* TiCo2Ag in P4/mmm: PBEsol unit cell volume 50.51 Å³, number of atoms in the cell 4
* TiNbRu2 in P4/mmm: PBE unit cell volume (4 atoms) 61.05 Å³, volume per atom 15.26 Å³
* trigonal GeSb₄Se₇ in P-3m1, no. 164: r²SCAN+rVV10 unit cell volume (Z = 1) 315.5 Å³
* orthorhombic AuGaP₄ in C222₁, no. 20: r2SCAN unit-cell volume (Z = 8) 976.3 Å³, volume per atom 20.34 Å³
* GaSb4As5 in Cm: r2SCAN volume of the conventional unit cell (Z = 2) 649.6 Å³
* Sn5C4O in Immm: HSE06 volume of the conventional unit cell 273.2 Å³, number of atoms in the cell 20
* tetragonal Ga₂SiTe in I-42d, no. 122: r2SCAN volume of the conventional unit cell 412.8 Å³, number of formula units Z 4
* CsAuCuTe2 in Cmme: PBEsol unit cell volume (20 atoms) 624.8 Å³, volume per atom 31.24 Å³